glassy Zr0.63Al0.37O1.81 was studied in r2SCAN+rVV10 (remark: a learned potential made the glass), where its minimum thermal conductivity κ_min at 300 K from the Cahill model equals 1.1 W/mK, its Cahill-Pohl minimum thermal conductivity at high temperature equals 1.3 W/mK, its longitudinal elastic wave speed equals 6.24 km/s and its transverse elastic wave velocity equals 3.20 km/s. Within r2SCAN+rVV10, glassy La0.53Zr0.4Ta0.07O1.77 (remark: a learned potential made the glass) is found to have a minimum thermal conductivity κ_min at 300 K from the Cahill model of 0.83 W/mK, a Cahill-Pohl minimum thermal conductivity at high temperature of 0.92 W/mK, a longitudinal elastic wave speed of 4.97 km/s and a transverse elastic wave velocity of 2.49 km/s. Within r2SCAN+rVV10, glassy Si0.45Se0.3As0.25 (remark: a learned potential made the glass; its conductivities tend to be high) is found to have a minimum thermal conductivity κ_min at 300 K from the Cahill model of 0.49 W/mK, a Cahill-Pohl minimum thermal conductivity at high temperature of 0.51 W/mK, a longitudinal elastic wave speed of 3.68 km/s and a transverse elastic wave velocity of 2.13 km/s. Within r2SCAN+rVV10, glassy Al0.73Zr0.27O1.64 (remark: a learned potential made the glass) is found to have a minimum thermal conductivity κ_min at 300 K from the Cahill model of 1.3 W/mK, a Cahill-Pohl minimum thermal conductivity at high temperature of 1.7 W/mK, a longitudinal elastic wave speed of 7.12 km/s and a transverse elastic wave velocity of 3.87 km/s. glassy Se0.43As0.29Ge0.28 was studied in r2SCAN+rVV10 (remark: a learned potential made the glass; its conductivities tend to be high), where its minimum thermal conductivity κ_min at 300 K from the Cahill model equals 0.33 W/mK, its Cahill-Pohl minimum thermal conductivity at high temperature equals 0.33 W/mK, its longitudinal elastic wave speed equals 2.61 km/s and its transverse elastic wave velocity equals 1.42 km/s. glassy Te0.6As0.35Se0.05 was studied in r2SCAN+rVV10 (remark: a learned potential made the glass; its conductivities tend to be high), where its minimum thermal conductivity κ_min at 300 K from the Cahill model equals 0.24 W/mK, its Cahill-Pohl minimum thermal conductivity at high temperature equals 0.24 W/mK, its longitudinal elastic wave speed equals 2.17 km/s and its transverse elastic wave velocity equals 1.16 km/s. glassy hafnium lanthanum oxynitride (La/(Hf+La) = 0.26, N/(N+O) = 0.27) was studied in r2SCAN+rVV10 (remark: a learned potential made the glass), where its minimum thermal conductivity κ_min at 300 K from the Cahill model equals 0.80 W/mK, its Cahill-Pohl minimum thermal conductivity at high temperature equals 0.87 W/mK, its longitudinal elastic wave speed equals 4.48 km/s and its transverse elastic wave velocity equals 2.29 km/s. glassy Si-N-C (11 at.% N and 10 at.% C, balance Si, ρ = 2.364 g/cm³) was studied in r2SCAN+rVV10 (remark: a learned potential made the glass), where its minimum thermal conductivity κ_min at 300 K from the Cahill model equals 1.1 W/mK, its Cahill-Pohl minimum thermal conductivity at high temperature equals 1.4 W/mK, its longitudinal elastic wave speed equals 7.73 km/s and its transverse elastic wave velocity equals 4.67 km/s. amorphous Si88H12 at 2.099 g/cm³ was studied in r2SCAN+rVV10 (remark: a learned potential made the glass), where its minimum thermal conductivity κ_min at 300 K from the Cahill model equals 1.0 W/mK, its Cahill-Pohl minimum thermal conductivity at high temperature equals 1.2 W/mK, its longitudinal elastic wave speed equals 7.22 km/s and its transverse elastic wave velocity equals 4.27 km/s. Within r2SCAN+rVV10, glassy Si0.58Ca0.16Ti0.15B0.11O1.78 (remark: a learned potential made the glass; the cells have voids) is found to have a minimum thermal conductivity κ_min at 300 K from the Cahill model of 0.97 W/mK, a Cahill-Pohl minimum thermal conductivity at high temperature of 1.1 W/mK, a longitudinal elastic wave speed of 5.49 km/s and a transverse elastic wave velocity of 3.03 km/s. Within r2SCAN+rVV10, glassy S0.57Si0.23Ag0.2 (remark: a learned potential made the glass; its conductivities tend to be high) is found to have a minimum thermal conductivity κ_min at 300 K from the Cahill model of 0.49 W/mK, a Cahill-Pohl minimum thermal conductivity at high temperature of 0.51 W/mK, a longitudinal elastic wave speed of 3.59 km/s and a transverse elastic wave velocity of 1.82 km/s. glassy As0.39Te0.31Ge0.3 was studied in r2SCAN+rVV10 (remark: a learned potential made the glass; its conductivities tend to be high), where its minimum thermal conductivity κ_min at 300 K from the Cahill model equals 0.32 W/mK, its Cahill-Pohl minimum thermal conductivity at high temperature equals 0.33 W/mK, its longitudinal elastic wave speed equals 2.65 km/s and its transverse elastic wave velocity equals 1.48 km/s. glassy C-Si (18 at.% Si, balance C, ρ = 2.931 g/cm³) was studied in r2SCAN+rVV10 (remark: a learned potential made the glass), where its minimum thermal conductivity κ_min at 300 K from the Cahill model equals 1.8 W/mK, its Cahill-Pohl minimum thermal conductivity at high temperature equals 3.6 W/mK, its longitudinal elastic wave speed equals 12.4 km/s and its transverse elastic wave velocity equals 7.33 km/s. Within r2SCAN+rVV10, amorphous Hf31Ti27Zr27Y15 oxide (remark: a learned potential made the glass) is found to have a minimum thermal conductivity κ_min at 300 K from the Cahill model of 1.0 W/mK, a Cahill-Pohl minimum thermal conductivity at high temperature of 1.2 W/mK, a longitudinal elastic wave speed of 5.46 km/s and a transverse elastic wave velocity of 2.86 km/s. Within r2SCAN+rVV10, glassy Si0.84Al0.1P0.06O1.98 (remark: a learned potential made the glass; the cells have voids) is found to have a minimum thermal conductivity κ_min at 300 K from the Cahill model of 1.0 W/mK, a Cahill-Pohl minimum thermal conductivity at high temperature of 1.2 W/mK, a longitudinal elastic wave speed of 5.84 km/s and a transverse elastic wave velocity of 3.46 km/s.